{"formula": "orthorhombic intermetallic CuZnGa2", "sg": "Cmcm", "xc": "r2SCAN+SOC", "conventional cell volume [Å³]": 244.8, "number of atoms in the cell": 16, "volume per atom [Å³]": 15.30}
{"formula": "cubic ordered TiRu2Sn0.75Ge0.25", "sg": "Pm-3m", "xc": "DFT-r2SCAN", "conventional cell volume [Å³]": 239.4, "number of atoms in the cell": 16}
{"formula": "cubic PtGeS", "sg": "P2_13", "xc": "PET-MAD-S 1.6 (machine-learned potential)", "conventional cell volume (12 atoms) [Å³]": 207.2}
{"formula": "trigonal In2Al4N5As", "sg": "P3m1", "xc": "optPBE-vdW", "conventional cell volume [Å³]": 170.1, "number of formula units Z": 1}
{"formula": "rhombohedral intermetallic LaIr3", "sg": "R-3m", "xc": "r2SCAN+rVV10", "conventional cell volume (hexagonal axes) [Å³]": 660.2, "number of atoms in the cell": 36}
{"formula": "rhombohedral ReSSe", "sg": "R3m", "xc": "PBE+D3(BJ)", "conventional cell volume (hexagonal axes) [Å³]": 160.0, "number of atoms in the cell": 9}
{"formula": "tetragonal NaBiTe2 (sodium bismuth telluride)", "sg": "P4/mmm", "xc": "DFT (LDA)", "conventional cell volume [Å³]": 121.5, "number of formula units Z": 1, "volume per atom [Å³]": 30.37}
{"formula": "monoclinic Sr3Cu3(PO4)4", "sg": "C2/c", "xc": "DFT-r2SCAN", "conventional cell volume (104 atoms) [Å³]": 1374}
{"formula": "orthorhombic Ba2TiO4 (barium titanium oxide)", "sg": "Fmm2", "xc": "DFT-r2SCAN", "conventional cell volume [Å³]": 430.6, "number of formula units Z": 4}
{"formula": "monoclinic Ra2LaI2Br5", "sg": "P2_1/m", "xc": "r2SCAN+rVV10", "conventional cell volume (Z = 2) [Å³]": 736.0}
{"formula": "orthorhombic Lu2Ru3Si5 (lutetium ruthenium silicide)", "sg": "Ibam", "xc": "DFT-PBE", "conventional cell volume (Z = 4) [Å³]": 640.6}
{"formula": "tetragonal Y3Fe4GaO12 (yttrium iron gallium oxide)", "sg": "I-42d", "xc": "r2SCAN+U", "conventional cell volume (160 atoms) [Å³]": 1896}